Simulation summary

r²SCAN gives AuAl7 (space group Fm-3m) an energy above hull of 110 meV/atom, a cohesive energy of 3.64 eV/atom, a states at Fermi level of 0.28 per eV per atom, an unenhanced Sommerfeld coefficient of 5.20 mJ/(mol K²), a density of 5.04 g/cm³ and a formation energy with spin-orbit coupling of -0.079 eV/atom.

r²SCAN predicts that Mn2NiGe (space group F-43m) has an energy above hull of 77 meV/atom, a cohesive energy of 3.94 eV/atom, a states at Fermi level of 0.52 per eV per atom, an unenhanced Sommerfeld coefficient of 4.96 mJ/(mol K²) and a density of 7.76 g/cm³.

r²SCAN gives Sr3Ag2Al4 (space group C2/m) an energy above hull of 52 meV/atom, a cohesive energy of 3.08 eV/atom, a states at Fermi level of 0.50 per eV per atom, an unenhanced Sommerfeld coefficient of 10.71 mJ/(mol K²) and a density of 4.02 g/cm³.

r²SCAN predicts that MgRh4Al3 (space group P4/mmm) has an energy above hull of 0.0 meV/atom, a cohesive energy of 5.34 eV/atom, a states at Fermi level of 0.18 per eV per atom, an unenhanced Sommerfeld coefficient of 3.28 mJ/(mol K²) and a density of 7.97 g/cm³.

r²SCAN predicts that ScFeCo2 (space group R-3m) has an energy above hull of 41 meV/atom, a cohesive energy of 4.76 eV/atom, a states at Fermi level of 0.66 per eV per atom, an unenhanced Sommerfeld coefficient of 6.24 mJ/(mol K²) and a density of 6.68 g/cm³.

r²SCAN predicts that Sc2Hf3TaN6 (space group C2/m) has an energy above hull of 59 meV/atom, a cohesive energy of 7.23 eV/atom, a states at Fermi level of 0.25 per eV per atom, an unenhanced Sommerfeld coefficient of 7.1 mJ/(mol K²), a density of 10.93 g/cm³ and a formation energy with spin-orbit coupling of -1.902 eV/atom.

r²SCAN gives ScMgNiPd (space group F-43m) an energy above hull of 62 meV/atom, a cohesive energy of 4.17 eV/atom, a states at Fermi level of 0.65 per eV per atom, an unenhanced Sommerfeld coefficient of 6.12 mJ/(mol K²) and a density of 6.15 g/cm³.

r²SCAN predicts that Ca5Ir19Si12 (space group P-62m) has an energy above hull of 0.0 meV/atom, a cohesive energy of 6.50 eV/atom, a states at Fermi level of 0.30 per eV per atom, an unenhanced Sommerfeld coefficient of 25.6 mJ/(mol K²), a density of 12.42 g/cm³ and a formation energy with spin-orbit coupling of -0.865 eV/atom.

r²SCAN gives La3Zn4In2 (space group C2/m) an energy above hull of 37 meV/atom, a cohesive energy of 2.99 eV/atom, a states at Fermi level of 0.54 per eV per atom, an unenhanced Sommerfeld coefficient of 11.52 mJ/(mol K²) and a density of 6.71 g/cm³.

r²SCAN gives SrPt5Ge3 (space group Cmcm) an energy above hull of 8 meV/atom, a cohesive energy of 5.31 eV/atom, a states at Fermi level of 0.35 per eV per atom, an unenhanced Sommerfeld coefficient of 7.47 mJ/(mol K²), a density of 12.79 g/cm³ and a formation energy with spin-orbit coupling of -0.632 eV/atom.

r²SCAN gives MgVRhIr (space group P4mm) an energy above hull of 35 meV/atom, a cohesive energy of 5.26 eV/atom, a states at Fermi level of 0.60 per eV per atom, an unenhanced Sommerfeld coefficient of 5.60 mJ/(mol K²), a density of 10.74 g/cm³ and a formation energy with spin-orbit coupling of -0.519 eV/atom.

r²SCAN predicts that YNiAuIn (space group F-43m) has an energy above hull of 156 meV/atom, a cohesive energy of 4.15 eV/atom, a states at Fermi level of 0.57 per eV per atom, an unenhanced Sommerfeld coefficient of 5.40 mJ/(mol K²), a density of 10.01 g/cm³ and a formation energy with spin-orbit coupling of -0.514 eV/atom.